First-principles data

hexagonal ordered Hf₀.₅Zr₀.₅N [P6̄m2], P6̄m2 before relaxation / PET-MAD-S 1.6 (machine-learned potential) / volume per atom 11.8 Å3/atom
monoclinic Li₂TiS₃ [C2/m] / TASK / calculated TASK lowest direct band gap minus fundamental band gap 0.17 eV
orthorhombic CaNi₂Si [Pmmn], lattice fixed to that of BaNi₂Si / r²SCAN (remark: without LO-TO splitting) / highest Γ-point phonon frequency 367 1/cm
triclinic Cd₄Hg₂S₄TeSe [P1], +4.5% (001) biaxial strain / MACE-MPA-0 (machine-learned potential) / strain energy Es 24.50 meV atom⁻¹ / average of the two in-plane principal stresses (tension taken as positive) 2.994 GPa
Dy2CuGe6 [Amm2] / r²SCAN / imaginary part of the interband dielectric function at 3 eV 16 / imaginary part of the interband dielectric function at 5 eV 8.6
orthorhombic In₂Ge₃Sb₂ [Imm2] / r2SCAN+rVV10 / volume per atom 29.3 Å3/atom
amorphous La₀.₆Hf₀.₄O₁.₇/4H-SiC interface / r2SCAN with hybrid band edges (remark: a learned potential made the glass) / hole barrier height 2.071 eV
tetragonal Sr₂Rh₄Sn₃Sb (101) [P4̄m2], terminated by half a plane of Sr, with RhSb beneath / r²SCAN / WF 2.89 eV
MoCo3Ni12 [P4/mmm] / r²SCAN / total magnetic moment per atom 0.00 μB/atom
hexagonal vanadium monotelluride [P6₃/mmc] / HSE06 / calculated band gap 1.35 eV
stannite CuZn₂InS₄ [I4̄2m], hole carriers / r2SCAN + SOC (remark: The undoped crystal's own electrons and holes change the coefficient by 10 μV/K or more up to 10¹⁸ per cm³ at 900 K, and the second set's often at heavier doping and lower temperature too. Those values hang on the gap, and on giving electrons and holes the same relaxation time. r2SCAN usually makes a gap too narrow. HSE06 gives these bands a gap of 2.04 eV) / maximum PF/τ at 300 K 19 ×10¹⁰ W/(m K² s) / maximum PF/τ at 600 K 46 ×10¹⁰ W/(m K² s) / maximum PF/τ at 900 K 58 ×10¹⁰ W/(m K² s)
KPbMnBr6 [P-31c] / r2SCAN+U+rVV10 shifted to the HSE06 gap / calculated offset of the absorption onset above the band gap 0.44 eV / α at 589 nm (direct transitions only) 6.5 per μm / ideal solar cell efficiency for a 0.5 μm thick absorber with direct absorption only 10.8 %
tetragonal Ti₂RhSi₂ (100) [P4/mbm], 9.1 Å thick layer / r2SCAN+SOC / electronic density of states near the Fermi level (within about 0.2 eV) 0.525 states/eV per atom
orthorhombic Na₂MgTe₂ [Ibam] / Boltzmann equation in r2SCAN+rVV10 / average frequency-normalised phonon broadening at 300 K from r2SCAN including dispersion interactions 12.1 %
Sc4Rh7Sb6 [Im-3m] / r²SCAN / electronic density of states N(EF) with SO coupling 0.51 per eV per atom
tetragonal distrontium zinc disilicate [P4̄2₁m] / r²SCAN / k²_max (thickness-shear mode) 0.1 % / highest e31,f under substrate clamping 0.10 C/m2 / maximum piezoelectric energy-harvesting figure of merit (FOM) 0.2 GPa
trigonal Rb₃I₂Br [P3̄m1] / r2SCAN+rVV10 / Rb–Br nearest-neighbor distance 3.46 Å / Rb–I nearest-neighbor distance 3.63 Å
orthorhombic Sr₃Y₂BiCu₃FeO₁₂ [Amm2] / r2SCAN+U shifted to the HSE06 gap / calculated offset of the absorption onset above the band gap 0.51 eV / threshold energy for direct absorption of 10 per micrometer 3.27 eV / α at 589 nm (direct transitions only) 0.00 per μm / ideal solar cell efficiency for a 0.5 μm thick absorber with direct absorption only 3.3 %
CsVO3 [Pbcm] / HSE06 / calculated smallest direct gap 4.74 eV / calculated band gap including spin-orbit coupling 4.71 eV [observed: optical gap 3.37 eV (powder, indirect, Tauc plot)]
monoclinic Zr₂Co₃Si₄ [P2₁/c] / SOGGA / electronic density of states near the Fermi level (within about 0.4 eV) 0.559 states/eV per atom
BaRh5As2 [Immm] / r²SCAN / ratio of absorption cross-section to particle volume for a small sphere suspended in water at wavelengths of 400 to 700 nm 16 μm²/μm³ / ratio of absorption cross-section to particle volume for a small sphere suspended in water at wavelengths of 700 to 1350 nm 4.3 μm²/μm³
orthorhombic gallium orthovanadate [Cmcm], vanadium self-interstitial / r2SCAN with HSE06 band edges / zero-phonon energy for electron capture at a centre of charge +5 4.00 eV / relaxation energy for electron capture in charge state +5 0.58 eV / avg. phonon energy (e⁻ capture at q = +5) 78 meV / Huang–Rhys factor S (lower bound, electron capture, q = +5) 7.5 / classical electron capture barrier for charge state +5 4.97 eV / peak emission energy Eem for electron capture at charge +5 (if radiative) 3.41 eV
rhombohedral Ba₂Ca(BO₃)₂ [R3̄m] / r²SCAN / electron density-of-states effective mass 0.58 mₑ / effective density of states in the conduction band at 300 K 1.1e+19 cm⁻³ / energy difference between the first and second conduction bands 0.22 eV / mh* 1.8 mₑ / density of states effective mass of holes 2.2 mₑ / effective DOS Nv (T = 300 K) 8e+19 cm⁻³
monoclinic AuAlTe [C2/m] / r2SCAN + SOC (remark: The undoped crystal's own electrons and holes change the coefficient by 10 μV/K or more up to 10²⁰ per cm³ at 300 K, up to 10²⁰ at 600 K and up to 10²⁰ at 900 K, and the second set's often at heavier doping and lower temperature too. Those values, of which some even have their sign reversed, hang on the overlap, and on giving electrons and holes the same relaxation time. r2SCAN can close a real gap. HSE06 gives these bands no gap) / ni at 300 K 2.3e+20 cm⁻³ / ni at 600 K 2.5e+20 cm⁻³ / ni at 900 K 3e+20 cm⁻³